Computed values

NaAgBe<sub>2</sub>Cl<sub>6</sub> (space group No. 15); r2SCAN; formation energy from the elements -1.5 eV atom⁻¹
Hf<sub>3</sub>WAl<sub>2</sub> (space group No. 164); MACE-MPA-0 (machine-learned potential); formation energy from the elements -0.2 eV atom⁻¹
Be<sub>2</sub>Mg<sub>2</sub>Se<sub>3</sub>S (space group No. 8); HSE06 (remark: doubtful: it includes the strain energy of another functional's geometry); formation energy from the elements -1.2 eV atom⁻¹
NiTi<sub>4</sub>S<sub>8</sub> (space group No. 12); r2SCAN; formation energy from the elements -1.4 eV atom⁻¹
Sn<sub>2</sub>GeS<sub>2</sub>Se<sub>4</sub> (space group No. 12); r²SCAN+D3(BJ); formation energy from the elements -0.4 eV atom⁻¹
Ti<sub>2</sub>Fe<sub>4</sub>Al<sub>3</sub> (space group No. 164); r2SCAN; formation energy from the elements -0.3 eV atom⁻¹
NiRuGa<sub>2</sub> (space group No. 123); r2SCAN; formation energy from the elements -0.4 eV atom⁻¹
Hg<sub>2</sub>TlAlCl<sub>4</sub> (space group No. 8); rSCAN (remark: doubtful: it includes the strain energy of another functional's geometry); formation energy from the elements -1.2 eV atom⁻¹
Ag<sub>3</sub>As<sub>0.5</sub>P<sub>0.5</sub>O<sub>4</sub> (space group No. 218), random-alloy phase; r2SCAN (remark: The cell didn't keep the structure that is given, since the atoms of one kind of site moved 0.28 Å together, so its values are those of a distorted form); formation energy from the elements -1.0 eV atom⁻¹
LaCoSi<sub>3</sub> (space group No. 107); HSE06 (remark: doubtful: it includes the strain energy of another functional's geometry); formation energy from the elements -0.6 eV atom⁻¹
Li2SrSiSe4 (space group I-42m); r2SCAN; formation energy from the elements -1.4 eV atom⁻¹
CsEuAt3 (space group Cmcm); r²SCAN+rVV10; formation energy from the elements -1.6 eV atom⁻¹
V<sub>3</sub>Hg (space group No. 223); HSE06 (remark: doubtful); formation energy from the elements 0.1 eV atom⁻¹
Na<sub>2</sub>AgNpO<sub>6</sub> (space group No. 12); r2SCAN; formation energy from the elements -1.8 eV atom⁻¹
Sc<sub>2</sub>Rh<sub>5</sub>SiB<sub>2</sub> (space group No. 127); r2SCAN; formation energy from the elements -1.0 eV atom⁻¹
Zr<sub>6</sub>CoAl<sub>2</sub> (space group No. 189); r2SCAN; formation energy from the elements -0.3 eV atom⁻¹